DFT results

| Formula | Symmetry | System | Method | Remark | Computed bandgap [eV] | observed |
|---|---|---|---|---|---|---|
| tetragonal EuCo4P3 | P4/mmm | biaxial ε_∥ = -1%, (001) plane | hybrid DFT (HSE06) | - | 0.00 | - |
| tetragonal BaMgAg2Al | I-4m2 | - | DFT (r2SCAN) | - | 0.00 | - |
| tetragonal SrAu2 | I4_1/amd | - | hybrid DFT (HSE06) | - | 0.00 | - |
| monoclinic Ta2Cr4Al3C3 | C2/c | - | DFT (r2SCAN) | - | 0.00 | - |
| monoclinic Y4CoSe3 | P2/c | - | hybrid DFT (HSE06) | - | 0.44 | - |
| cubic ScMgPdIn | F-43m | - | hybrid DFT (HSE06) | - | 0.00 | - |
| YCu3Au2 | R3m | - | DFT (r2SCAN) | - | 0.00 | - |
| orthorhombic Nb3GaN | Cmcm | biaxial ε_∥ = +1.6%, (001) plane | hybrid DFT (HSE06) | - | 0.00 | - |
| monoclinic TlCuMnCl5 | C2/c | - | hybrid DFT (HSE06) | - | 1.16 | - |
| rhombohedral RbBiO3 | R-3 | - | hybrid DFT (HSE06) | - | 2.54 | - |
| monoclinic In3AlN2P2 | Cm | - | hybrid DFT (HSE06) | - | 0.00 | - |
| tetragonal CsRbCl2F2 | I4mm | - | DFT (r2SCAN) | - | 3.44 | - |
| monoclinic AlGaTe3 | P2_1/m | - | DD-r²SCANH+SOC | - | 1.47 | - |
| orthorhombic LuIn2S4 | Imma | - | DFT (r2SCAN) | - | 0.00 | - |
| CaHf5N6 | C2/m | - | DFT (r2SCAN) | - | 0.00 | - |
| orthorhombic Mg2Zn3O5 | Imm2 | - | hybrid DFT (HSE06) | - | 3.15 | Zn0.6Mg0.4O (alloy, wurtzite, P63mc): optical gap 4.35 eV (film, 298 K, direct-gap plot, excitonic edge, barrier layer, optical transmittance) |
| monoclinic Fe2Pd5 | C2/c | (001)-oriented surface, t_film = 3.5 Å | hybrid DFT (HSE06) | - | 0.00 | - |
| tetragonal Ti3Si2 | P4/mbm | - | DFT (r2SCAN) | - | 0.00 | - |
| α-Cd3P2 | - | - | r²SCAN+rVV10 | - | 0.38 | band gap 0.5 eV (bulk) |
| monoclinic RbK3Ga4H4 | Pm | - | DFT-PBEsol | - | 0.00 | - |
| monoclinic Na2In2RhO6 | C2/m | - | hybrid DFT (HSE06) | - | 1.29 | - |
| tetragonal Tm10S19 | P4_2/n | - | hybrid DFT (HSE06) | 4f levels left out | 1.23 | - |
| orthorhombic YZr4O3N3I4 | Pmm2 | - | hybrid DFT (HSE06) | - | 1.77 | - |
| orthorhombic VOF | Pnma | - | hybrid DFT (HSE06) | - | 3.14 | - |
| GaAlN2 | P3m1 | - | G0W0 with spin-orbit coupling | - | 4.72 | - |
| tetragonal Mg3BN3 | P4/mmm | ε_[001] = +1%, uniaxial | HSE12s | - | 1.48 | - |
| hexagonal ZnZr3 | P6_3/mmc | - | hybrid DFT (HSE06) | - | 0.00 | - |
| hexagonal TmNiGe | P6_3/mmc | - | PBEsol+DMFT | 4f levels left out | 0.00 | - |
| cubic NaAg3HfS4 | P-43m | - | MVS | - | 2.17 | - |
| orthorhombic YCrFeCoC | Pmmm | - | DFT (LDA) | - | 0.00 | - |
| rhombohedral Cd3HgS2Te2 | R3m | - | M08-SO | - | 1.94 | - |
| rhombohedral NaAg2YCl6 | R3 | - | DD-PBE0 | - | 5.23 | - |